DFT results

BaZnAsF (#129), Al_Zn defect | r2SCAN with HSE06 band edges (remark: further charges may be stable) | charge-state transition level (1+/0) referenced to the VBM: 0.99 eV | charge-state transition level (1+/0) under the CBM: 0.01 eV
Al₄SiO₈ (#12), V_Si defect | r2SCAN with HSE06 band edges (remark: further charges may be stable) | charge-state transition level (3-/4-) referenced to the VBM: 4.34 eV | charge-state transition level (3-/4-) under the CBM: 2.29 eV
Mg₃HgSe₄ (#215), Seᵢ defect | HSE (remark: further charges may be stable) | charge-state transition level (2+/0) referenced to the VBM: 0.47 eV | charge-state transition level (2+/0) under the CBM: 1.86 eV
quartz-type GeO₂, nearest-neighbor V_O–V_O pair | r²SCAN | charge-state transition level (0/1-) referenced to the VBM: 4.17 eV
Li₂SrGeS₄ (#121), Hᵢ defect | r2SCAN with HSE06 band edges | charge-state transition level (1+/1-) referenced to the VBM: 2.15 eV | charge-state transition level (1+/1-) under the CBM: 1.09 eV
3C-SiC, Hᵢ defect | r2SCAN with HSE06 band edges | charge-state transition level (1+/1-) referenced to the VBM: 1.80 eV | charge-state transition level (1+/1-) under the CBM: 0.43 eV
cubic Sc₂O₃ (#206), Al_Sc defect | PBE0 | charge-state transition level (1+/0) referenced to the VBM: 0.87 eV | charge-state transition level (0/1-) referenced to the VBM: 5.97 eV
C5H5AgClN3O3 (P21212), H vacancy, site 4c at 0.26 0.53 0.7 | r2SCAN+rVV10 with HSE06 band edges | charge-state transition level (0/1-) referenced to the VBM: 1.81 eV | charge-state transition level (0/1-) under the CBM: 1.91 eV
HfO₂ (#29), nearest-neighbor Hᵢ–Mg_Hf pair | HSE (remark: the host may rearrange around Mg_Hf–H_i(+1)) | charge-state transition level (1+/1-) referenced to the VBM: 1.04 eV | charge-state transition level (1+/1-) under the CBM: 5.05 eV
Cu2MgSiSe3S (Cm), F on Se's site, site 4b at 0.12 0.23 0.74 | r2SCAN with HSE06 band edges | charge-state transition level (1+/1-) referenced to the VBM: 1.42 eV | charge-state transition level (1+/1-) under the CBM: 0.80 eV
La₃BeAlS₇ (#173), Al_Be defect | r2SCAN with HSE06 band edges | charge-state transition level (1+/0) referenced to the VBM: 2.96 eV | charge-state transition level (1+/0) under the CBM: 0.05 eV
Sr₂(NO₃)(OH)₃ (#189), S_O defect, Wyckoff position 3f (0.81, 0, 0) | HSE | charge-state transition level (2+/0) referenced to the VBM: 1.65 eV | charge-state transition level (2+/0) under the CBM: 3.09 eV
glassy Al₂HfO₅, Ir_Al defect, avg. over sites | HSE (remark: this method failed its lab check; a learned potential made the glass) | charge-state transition level (2+/1+) referenced to the VBM: 1.33 eV | charge-state transition level (2+/1+) under the CBM: 4.40 eV | charge-state transition level (1+/0) referenced to the VBM: 2.17 eV | charge-state transition level (1+/0) under the CBM: 3.56 eV | charge-state transition level (0/1-) referenced to the VBM: 3.44 eV | charge-state transition level (0/1-) under the CBM: 2.29 eV
BaGa₂As₂ (#14), Hᵢ defect | HSE | charge-state transition level (1+/1-) referenced to the VBM: 0.91 eV | charge-state transition level (1+/1-) under the CBM: 0.82 eV
Au3SbS3 (R3c), S vacancy | r2SCAN with HSE06 band edges (remark: further charges may be stable) | charge-state transition level (2+/0) referenced to the VBM: 0.37 eV | charge-state transition level (2+/0) under the CBM: 1.63 eV | charge-state transition level (0/2-) referenced to the VBM: 1.51 eV | charge-state transition level (0/2-) under the CBM: 0.50 eV
HgZnSe₂ (#122), Ni_Zn defect | r2SCAN+rVV10 with HSE06 band edges | charge-state transition level (1+/0) referenced to the VBM: 0.22 eV | charge-state transition level (1+/0) under the CBM: 0.78 eV